DFT results

We ran r²SCAN on As₂CaNi (I4/mmm) and found that its magnitude of CQ(Ni) is 7.19 MHz and its highest nuclear quadrupole resonance frequency of nickel is 3.60 MHz.